First-principles data

compound  space group  system  functional  remark  result  lab value
GaAlTe3  Cc  -  r²SCAN and r²SCAN+rVV10  -  electronic permittivity 8.62; ionic permittivity 3.03; refractive index 2.94; birefringence 0.130; reflectance below the gap 0.242; electronic polarisability 26.9 Å³ per formula unit  -
Cu4Pt4Rh  I4/mmm  -  r2SCAN meta-GGA  -  absorption of a small sphere in water (400 to 700 nm) 16 μm²/μm³; absorption of a small sphere in water (700 to 1350 nm) 2.5 μm²/μm³  -
La3Si2O8Cl  C2/c  at 300 K  r2SCAN meta-GGA  -  median free path (heat carriers) 8.9 nm; median speed (heat carriers) 2.4 km/s; median lifetime (heat carriers) 3.5 ps  -
Ta2Nb2Tc  I4/mmm  -  r2SCAN meta-GGA  -  field gradient Vzz (Nb) 2.34 ×10²¹ V/m²; field gradient's asymmetry (Nb) 0.00; quadrupole coupling size (Nb) 18.1 MHz; highest NQR line (Nb) 3.02 MHz; field gradient Vzz (Tc) -3.99 ×10²¹ V/m²; field gradient's asymmetry (Tc) 0.00  -
Ni2CaGe2 (001) surface  I4/mmm  outermost layer half a plane of Ca, subsurface Ge  r2SCAN meta-GGA  -  outer atoms move out from slab middle (Ca) -0.36 Å  -
Ga2Ni4Pr3  C2/m  -  r²SCAN, with independent particles  -  film's extinction coefficient k at 193 nm 1.90; film's refractive index n at 193 nm 1.37; thickness for an optical density of 3 at 193 nm 58 nm  -
alpha-quartz SiO2  P3221  V on Si's site  the study of a defect (r²SCAN, against HSE06's band edges)  -  defect's formation energy in mid-gap, under the growth that favours it 1.19 eV  -
VScLiF6  P4_2nm  -  r²SCAN+SOC  -  orbital moments (spins along c, V) -0.026 μB; orbital moments (spins along a, V) -0.027 μB  -
NbTiSc  P4/nmm  -  r²SCAN+SOC  -  orbital moments (spins along c, Nb) -0.004 μB; orbital moments (spins along [1 −1 0], Nb) -0.003 μB  -
LuLaO3  R-3  -  HSE06+BSE  doubtful  binding energy of the lowest direct exciton 0.554 eV; energy of the lowest bright exciton 5.291 eV; refractive index at 589 nm with excitons 2.097  -
BaCa4Se5  C2/m  at 600 K  r²SCAN+rVV10  -  lattice thermal conductivity within one 100 nm grain (a) 1.6 W/(m K); lattice thermal conductivity within one 100 nm grain (b) 2.0 W/(m K); lattice thermal conductivity within one 100 nm grain (c) 1.5 W/(m K)  -
AuPd4Mn  Cmmm  -  r2SCAN meta-GGA  -  states at the Fermi level per eV per atom of its element (Mn 3d) 0.12; states at the Fermi level per eV per atom of its element (Pd 4d) 0.66; states at the Fermi level per eV per atom of its element (Au 5d) 0.16  -
ordered ZnSn0.5Ge0.5N2  Pmn2_1  -  r2SCAN meta-GGA  -  electron Frohlich coupling 0.341; electron polaron binding 27 meV; electron polaron mass 0.15 m_e; hole Frohlich coupling 0.969; hole polaron binding 77 meV  -
Li3HoSb2  P-3m1  Te on Sb's site, in the growth that favours it most  r²SCAN with HSE06 band edges  -  formation energy with Fermi level in mid gap 0.26 eV  -
PbAg2SrCl6  R-3  -  DFT (PBEsol)  -  lowest optical phonon at the zone centre (negative if imaginary) 36.75 cm⁻¹; mean electronic relative permittivity 3.816; long-wavelength refractive index (mean over directions) 1.954; birefringence (extraordinary less ordinary index) 0.060  -
Zn4CuSc  Pmma  -  r2SCAN meta-GGA  -  width of hyperbolic range 0.00 eV; mean interband ε2 from 800 to 2500 nm 33  -
RbMn4P3O12  Pnnm  -  r²SCAN+U shifted to the HSE06 gap  -  onset of direct absorption at 1 per μm 5.76 eV; calculated onset above band gap 1.05 eV; onset of direct absorption at 10 per μm 7.30 eV; direct absorption at 589 nm 0.00 per μm; efficiency of an ideal solar cell 0.5 μm thick by direct absorption 0.0 %  -
HfSe2/PtS2 van der Waals heterostructure  -  -  r²SCAN+rVV10 with HSE06 band edges  -  electron barrier from the lower sheet into the upper -0.487 eV  -
Na5TlF8  I-4  -  HSE06 hybrid DFT  -  calculated band gap 5.29 eV  -
β-Ga2O3  -  Be replacing Ga complexed with Li at an interstitial site  HSE06 hybrid DFT  -  binding energy (positive if they attract) (Be_Ga(0) + Li_i(+1) → Be_Ga–Li_i(+1)) 0.48 eV; binding energy (positive if they attract) (Be_Ga(-1) + Li_i(+1) → Be_Ga–Li_i(0)) 1.16 eV  -
D023 ZrAl3  I4/mmm  (114) surface, ending in ZrAl3 over ZrAl3  r2SCAN meta-GGA  -  work function 4.26 eV  ZrAl3 (phase not stated): work function 3.31 eV (1400 K, approximate)
CaPd2SiAs  I4mm  -  r2SCAN meta-GGA  -  resistivity from phonons at 300 K (in the basal plane) 45.65 μΩ cm; resistivity from phonons at 300 K (along c) 17.45 μΩ cm; electron-phonon coupling constant λ 0.530; electrons' mean free path at 300 K 5.582 nm  -
C5H6BiCl4N  Cc  -  r²SCAN+rVV10  -  elastic constant (C11) 24.4 GPa; elastic constant (C12) 14.5 GPa; elastic constant (C13) 5.0 GPa; elastic constant (C22) 38.1 GPa; elastic constant (C23) 8.9 GPa; elastic constant (C33) 20.4 GPa  -
Cd3SiAs3 (111) surface  P2/c  -  r²SCAN+rVV10  -  surface energy 0.61 J/m2  -
I4_1/amd HfSiO4(110)/Pm-3m RuAl(100)  -  -  r²SCAN+rVV10  an idealized interface; this method failed its lab check  inverse interface capacitance with relaxed ions 0.4 m²/F; added equivalent oxide thickness with relaxed ions 0.2 Å  -
Al3Te3I  Pnma  -  r²SCAN+rVV10 and r²SCAN  -  electron Frohlich coupling 0.457; electron polaron binding 12 meV; electron polaron mass 0.38 m_e; mean longitudinal polar phonon 27 meV  -
MoSi2-type AlAu2  -  +1.6% uniaxial strain along [110], other dimensions held  PET-OMat-S (machine-learned potential)  -  lowest optical phonon at the zone centre (negative if imaginary) 67.61 cm⁻¹  -
F-43m CuI(110)/I-42d ZnSnAs2(110) interface  -  -  r²SCAN+rVV10 with HSE06 band edges  not checked against measurements  valence offset (film less substrate) -0.43 eV; conduction offset (film less substrate) 1.48 eV  -
GaRu3Ta2  Cmmm  -  r2SCAN meta-GGA  -  interband ε2 (3 eV) 30; interband ε2 (5 eV) 15  -
ordered LiTa0.5Nb0.5O3  Amm2  -  revTPSS  doubtful  electron effective mass 2.77 m_e  -
Pb6S5Se  P-3m1  neutral S vacancy (site 1 of 3), 36-atom cell  r2SCAN meta-GGA  -  mean outward shift of the defect site's first shell of neighbours -0.071 Å; largest shift of a host atom 0.080 Å  -
TiMo5  P-3m1  -  HSE12s  -  calculated band gap 0.00 eV  -